DFT results

## La2SeSCl2 (space group Pmn21)
GGA-PBEsol results
hole mass (harmonic mean over directions): 0.660 m_e
shear modulus (Hill average): 32.82 GPa
Young's modulus (Hill average): 85.45 GPa
highest zone-centre vibration of the computed cell: 251.9 cm⁻¹
energy of mixing from LaSeCl and LaSCl in the Pnma structure: 5.384 meV/atom
Poisson's ratio (Hill average): 0.302

## Zr6WRh5 intermetallic (space group Immm)
r²SCAN results
plasma frequency: 4.05 eV
rms Fermi velocity: 3.98 ×10⁵ m/s
resistivity times mean free path: 12.7 ×10⁻¹⁶ Ω m²
lowest plasma frequency: 3.64 eV
highest plasma frequency: 4.63 eV
resistivity times mean free path along best axis: 10.2 ×10⁻¹⁶ Ω m²

## ordered CdSnSe0.5Te1.5 (space group R3m), fixed Pb2Sn2SeTe3 cell
GGA-PBEsol results
remark: doubtful: the cells may differ in a second way, such as a distortion that only some of them made, so their differences needn't come from the stated change
density of states within about 0.2 eV of the Fermi level: 0.102 states/eV per atom

## neodymium nickel aluminum sulfide (Nd3NiAlS7) (space group P63), temp. 600 K
r²SCAN results
lattice thermal conductivity within one 100 nm grain (a): 0.72 W/(m K)
lattice thermal conductivity within one 100 nm grain (b): 0.72 W/(m K)
lattice thermal conductivity within one 100 nm grain (c): 1.1 W/(m K)

## As2OS2 (space group Cmc21)
HSE06+D3(BJ) results
volume: 19.0 Å³/atom

## LaScNi2Ga2 (space group P-3m1)
HSE results
lowest optical phonon at the zone centre (negative if imaginary): 66.57 cm⁻¹

## Cu3ZrSe4 (space group P-43m)
r²SCAN results
electrons per atom (filled shells, Cu 3d): 9.7
band centre from the Fermi level (filled shells, Cu 3d): -2.01 eV
electrons per atom (filled shells, Zr 4d): 3.1
electrons per atom (filled shells, Se 4p): 4.6
band centre from the Fermi level (filled shells, Se 4p): -2.57 eV

## CH3F2NOS (space group P-1), pressure: 2 GPa
DFT-LDA results
remark: doubtful
hole mass (harmonic mean over directions): 4.683 m_e

## Na2MgSi5O12 (space group P2/c), Tb substitutional on Na, Wyckoff position 2f (0.5, 0.46, 0.25)
HSE results
remark: further charges may be stable; 4f levels left out
transition level above valence band (+2/0): 5.68 eV
transition level below conduction band (+2/0): 1.32 eV

## Ti9Ga2Al intermetallic (space group P4/mmm)
r²SCAN results
plasma frequency: 2.73 eV
rms Fermi velocity: 2.30 ×10⁵ m/s
resistivity times mean free path: 16.1 ×10⁻¹⁶ Ω m²
lowest plasma frequency: 2.68 eV
highest plasma frequency: 2.83 eV
resistivity times mean free path along best axis: 15.5 ×10⁻¹⁶ Ω m²

## nickel gallium germanide (Ni3Ga2Ge) (space group P6/mmm)
r²SCAN results
energy above competing phases: 40 meV/atom
states at Fermi level: 0.53 per eV per atom

## Sr2PtCu intermetallic (space group P63/mmc), biaxial ε∥ = +3%, (0001) plane
r2SCAN+SOC results
density of states within about 0.2 eV of the Fermi level: 0.667 states/eV per atom
energy relative to the unstrained cell: 17.81 meV/atom
mean in-plane stress, positive in tension: 2.772 GPa

## Sr2Ni3RhSn4 (space group P-4m2)
r²SCAN results
field gradient Vzz (Sr): 0.73 ×10²¹ V/m²
field gradient's asymmetry (Sr): 0.65
quadrupole coupling size (Sr): 5.38 MHz
highest NQR line (Sr): 0.865 MHz
field gradient Vzz (Rh): -0.27 ×10²¹ V/m²
field gradient's asymmetry (Rh): 0.00

## CaPdNiAl5 intermetallic (space group Imm2), (100) facet, film thickness 9.8 Å
SevenNet-0 (machine-learned potential) results
surface energy: 0.98 J/m2

## magnesium arsenide (MgAs2) (space group C2/m)
r2SCAN+rVV10 results
bulk modulus: 41 GPa

## BaNi2Rh intermetallic (space group R-3m)
r²SCAN results
volume: 20.6 Å³/atom